DFT-PBEsol gives AgAuCuBi [P3m1] a unit cell volume of 76.68 Å³ and a number of formula units Z of 1.
rev-vdW-DF2 predicts that ordered Sn0.5Ge0.5O [Cmc2_1, No. 36] has a unit cell volume (16 atoms) of 264.3 Å³.
DFT (r2SCAN) predicts that CaVSiO5 [P2_1/c, No. 14] has a conventional cell volume of 361.3 Å³ and a number of formula units Z of 4.
MACE-MPA-0 (machine-learned potential) predicts that tetragonal TaRu has a unit cell volume (Z = 1) of 32.06 Å³.